DFT results

* MnSe [P63mc]: r2SCAN+rVV10 unit cell volume (4 atoms) 98.48 Å³
* TiRu<sub>5</sub>Si<sub>4</sub> [P4/mmm]: DFT-r2SCAN unit cell volume (10 atoms) 127.6 Å³
* Ti<sub>2</sub>Ru [P-3m1]: MACE-MPA-0 (machine-learned potential) unit cell volume (Z = 2) 90.54 Å³
* CaCu5-type GdFe5 [P6/mmm]: DFT-r2SCAN volume of the unit cell 90.78 Å³, number of formula units Z 1
* triclinic Th7GdLaPb7Cl48 [P1]: r2SCAN+rVV10 volume of the conventional unit cell 1802 Å³, number of formula units Z 1, volume per atom 28.15 Å³
* AgP<sub>2</sub>BiSe<sub>6</sub> [R-3]: r2SCAN+rVV10 unit cell volume (hexagonal axes, Z = 6) 1540 Å³, volume per atom 25.66 Å³
* Lu<sub>3</sub>O<sub>3</sub>(BO<sub>3</sub>) [P6<sub>3</sub>/m]: DFT-PBE unit cell volume (Z = 2) 279.8 Å³, volume per atom 13.99 Å³
* Lu<sub>2</sub>Sn<sub>2</sub>O<sub>7</sub> [Fd-3m]: DFT-r2SCAN unit cell volume (Z = 8) 1097 Å³
* tetragonal BaC2 [I4/mmm]: B3LYP conventional cell volume 143.3 Å³, number of formula units Z 2
* Ta<sub>2</sub>MoN<sub>3</sub> [P-6m2]: PET-MAD-S 1.6 (machine-learned potential) unit cell volume (Z = 1) 63.30 Å³, volume per atom 10.55 Å³
* orthorhombic SiSe<sub>2</sub>: r2SCAN+rVV10 unit cell volume 335.9 Å³, number of atoms in the cell 12, volume per atom 27.99 Å³
* HgCdS<sub>2</sub> [P6<sub>3</sub>mc]: SevenNet-l3i5+D3(BJ) (machine-learned potential) cell volume V 205.7 Å³, number of formula units Z 2